DFT results

ScNiAs in No. 216 was studied in r²SCAN, where its unit cell volume (Z = 4) equals 194.4 Å³.
Within r2SCAN0, CrCl2 in No. 58 is found to have a unit cell volume (6 atoms) of 140.9 Å³ and a volume per atom of 23.49 Å³.
K2Fe4Zn2O7 in P42/mnm was studied in PBE+U, where its unit cell volume (30 atoms) equals 427.2 Å³.
TaPd5 in No. 216 was studied in PBE, where its unit cell volume (24 atoms) equals 384.4 Å³ and its volume per atom equals 16.02 Å³.
Within r²SCAN, PrP5O14 in No. 14 is found to have a unit cell volume of 1049 Å³, a number of atoms in the cell of 80 and a volume per atom of 13.11 Å³.
Ti8Ta in I4/mmm was studied in EAM (force field), where its unit cell volume equals 321.6 Å³ and its number of atoms in the cell equals 18.
Within MACE-MPA-0 (machine-learned potential), SrAl2ZrO6 in No. 155 is found to have a unit cell volume (hexagonal axes, 30 atoms) of 315.9 Å³ and a volume per atom of 10.53 Å³.
Within r²SCAN, MgMnMoO4 in Imm2 is found to have a unit cell volume of 313.3 Å³ and a number of atoms in the cell of 28.
Within OFR2, Ir2GaB2 in No. 139 is found to have a unit cell volume of 114.3 Å³ and a number of atoms in the cell of 10.
Within r²SCAN, SrZn2As2 in No. 164 is found to have a unit cell volume (5 atoms) of 111.9 Å³.
Ag3InGa2Se6 in No. 82 was studied in r²SCAN, where its unit cell volume (Z = 4) equals 1244 Å³.
Within r²SCAN, EuAu in Cmcm is found to have a unit cell volume (Z = 4) of 217.8 Å³.
Within r²SCAN, NbC in No. 63 is found to have a unit cell volume (Z = 4) of 99.46 Å³ and a volume per atom of 12.43 Å³.
Within r²SCAN, Ca3YS4 in Cmmm is found to have a unit cell volume of 357.8 Å³ and a number of atoms in the cell of 16.
Within HSE06, Sn8PbGe in No. 83 is found to have a unit cell volume of 268.2 Å³ and a number of atoms in the cell of 10.
Nb2TiMo2 in No. 139 was studied in LAK, where its unit cell volume equals 175.7 Å³, its number of atoms in the cell equals 10 and its volume per atom equals 17.57 Å³.